Calculated properties

When K2Te2O5 [P21/c] is calculated with DFT-r2SCAN, the electron band mass is 1.40 m₀.